Simulation summary

Compound  Space group  Method  Result
Y5CaN6  C2/m  r²SCAN  electric field gradient Vzz at Ca 0.26 ×10²¹ V/m²; quadrupole asymmetry parameter for calcium 0.63; Ca quadrupolar coupling constant CQ (absolute value) 0.259 MHz; highest zero-field quadrupole resonance frequency of the Ca nuclei 0.053 MHz
AlAuCaSr  Amm2  r²SCAN  electric field gradient Vzz at Sr -2.56 ×10²¹ V/m²; quadrupole asymmetry parameter for strontium 0.65; Sr quadrupolar coupling constant CQ (absolute value) 18.9 MHz; highest zero-field quadrupole resonance frequency of the Sr nuclei 3.04 MHz; electric field gradient Vzz at Ca 1.16 ×10²¹ V/m²; quadrupole asymmetry parameter for calcium 0.61